Calculated properties

Bi2PoTe2 [R-3m] was studied in r2SCAN+D4, where its bulk modulus B equals 27 GPa.

Sr3Au2Al7 [R-3m] was studied in r2SCAN meta-GGA, where its volume per atom equals 21.7 Å3/atom.

Within r2SCAN+U, NaCoPO4 [P21/c] (at 300 K) is found to have a median group velocity of heat-carrying phonons of 2.5 km s⁻¹.

Within r2SCAN+rVV10, 85.7GeO2·10.3Nb2O5·4Bi2O3 glass (remark: a learned potential made the glass; the cells have voids) is found to have a specific heat capacity in the harmonic approximation at 500 K of 0.556 kJ/(kg K) and a specific heat capacity in the harmonic approximation at 600 K of 0.579 kJ/(kg K).

TiHfS4 [P-6m2] was studied in rVV10, where its lowest zone-center optical phonon frequency (negative if imaginary) equals 23.65 1/cm.

LaPtI [P-3m1] (under biaxial strain of +0.75% in the (0001) plane) was studied in rev-vdW-DF2, where its lowest zone-center optical phonon frequency (negative if imaginary) equals 44.73 1/cm.

Within r2SCAN meta-GGA, Zr6AlSn [P4/mmm] is found to have a reflectivity (450 nm) of 56 %, a reflectivity (550 nm) of 54 %, a reflectivity (633 nm) of 54 % and a reflectivity (650 nm) of 55 %.

Within r2SCAN meta-GGA, CaPt3P [P4/nmm] is found to have a maximum phonon frequency of 472 1/cm, an average phonon wavenumber of 158 1/cm, an equivalent Debye temperature for the first phonon frequency moment of 303 K, a maximum phonon gap of 111 1/cm, a zero-point energy (ZPE) of 29.4 meV atom⁻¹ and a heat capacity per unit mass at constant volume and 298 K of 0.178 kJ/(kg K).

Within TASK, C20H10F8O4 [P-1] is found to have a conduction-band effective mass of 4.48 m0.

Within PBEsol+DMFT at 600 K with a fixed double counting, paramagnetic, Mn2FeGe3 [Cmmm] is found to have an E_g (DMFT, paramagnetic) of 0.0 eV, a largest unscreened (instantaneous) local moment along one axis within DMFT of 2.62 Bohr magnetons and a long-time local moment from DMFT of 1.99 Bohr magnetons.

Ce2NiS4 [P2_1/m] was studied in r2SCAN meta-GGA, where its μ_Ni equals -0.45 Bohr magnetons.

RbPb2F5 [Immm] was studied in r2SCAN + spin-orbit coupling, where its valence-band spin splitting Δ_v equals 0.00 meV, its valence-band linear Rashba/Dresselhaus spin-splitting coefficient equals 0.00 eV Å, its spin splitting Δ_CB equals 0.00 meV and its SOC-induced spin-splitting parameter α (conduction band) equals 0.00 eV Å.

Within HSE06 hybrid DFT, CuPO3 [I-4] is found to have a calculated minimum vertical gap between the valence and conduction bands of 4.42 eV, a density ρ of 2.09 g/cc and a formation energy with respect to competing phases of 38 meV atom⁻¹.

Within HSE06 hybrid DFT, Cd2HgSeTe2 [Cm] (sheared by +3.38% between the [001] and [010] axes) is found to have a lowest zone-center optical phonon frequency (negative if imaginary) of 29.92 1/cm.

Cd3BeTe4 [P-43m] was studied in r2SCAN+rVV10, where its conduction-band effective mass equals 0.14 m0.

Fe2ZrIn [Pmma] was studied in r2SCAN meta-GGA, where its In NQCC (absolute value) equals 107 MHz and its max. NQR freq. (In) equals 17.6 MHz.